Simulation summary

formula	space group	theory	remark	result	lab value
C6H4ClCu2N5	No. 9	r2SCAN+rVV10	-	C46 3.3 GPa	-
Na2NiAlF7 weberite	-	HSE06	-	magnitude of the largest Ni magnetic moment within atomic spheres 1.76 μB	Na2NiAlF7 (phase not stated): ordered moment 1.1 μB (for Ni, 4.2 K, neutron diffraction)
LiYSe2	No. 164	SCAN	doubtful: it includes the strain energy of another functional's geometry	formation energy -1.91 eV atom⁻¹	-
Cs2AgCoCl6	No. 164	r²SCAN	-	bulk modulus 11 GPa	-